First-principles data

## In₆S₇ [P2₁/m, no. 11], In 3d5/2 core level
DFT-HSE06 results
binding energy from the valence band top: 441.92 eV

## In₂Ag₂TeS₃ [C2, no. 5], Ag 3d core level, reference: silver, in space group 225
DFT-r2SCAN results
binding energy from the valence band top: 367.43 eV
binding energy shift: -0.87 eV
initial state part of the shift: -1.73 eV
screening part of the shift: 0.86 eV

## Ruddlesden-Popper Sr2SnO4 [I4/mmm], O 1s core level
DFT-HSE06 results
binding energy from the valence band top: 526.42 eV

## WSnO₄ [Pnna, no. 52], Sn 3d core level, reference: white tin, in space group 141
DFT-r2SCAN results
binding energy from the valence band top: 485.09 eV
binding energy shift: 0.19 eV
initial state part of the shift: -1.39 eV
screening part of the shift: 1.58 eV

## ordered Hf₀.₅Zr₀.₅O₂ [P2₁, no. 4], Zr 3d5/2 core level
DFT-HSE06 results
binding energy from the valence band top: 178.13 eV

## ordered Cd₀.₁₂₅Zn₀.₈₇₅Se [F4̄3m, no. 216], Se 3d5/2 core level
DFT-HSE06 results
binding energy from the valence band top: 52.51 eV

## YLa₃O₆ [Ia3̄, no. 206], La 3d5/2 core level
DFT-HSE06 results
binding energy from the valence band top: 826.69 eV

## PuSrKF₆ [P3̄1c, no. 163], K 2p3/2 core level
DFT-HSE06 results
binding energy from the valence band top: 291.88 eV

## calcite CaCO₃ [R3̄c, no. 167], Ca 2p core level, reference: calcium, in space group 225
DFT-r2SCAN results
binding energy from the valence band top: 344.84 eV
binding energy shift: -1.36 eV
initial state part of the shift: -4.61 eV
screening part of the shift: 3.25 eV

## InOF [Fddd, no. 70], O 1s core level, reference: IrO2, in space group 136
DFT-r2SCAN results
binding energy from the valence band top: 528.15 eV
binding energy shift: -1.85 eV
initial state part of the shift: -3.40 eV
screening part of the shift: 1.55 eV

## Cd₂MgSe₂S [Cmc2₁, no. 36], Mg 2p3/2 core level
DFT-HSE06 results
binding energy from the valence band top: 48.90 eV

## Mg2Si [Fm-3m], Si 2p3/2 core level
DFT-HSE06 results
binding energy from the valence band top: 98.26 eV

## CaCu2O3 [Pmmn], Ca 2p3/2 core level
DFT-HSE06 results
binding energy from the valence band top: 342.97 eV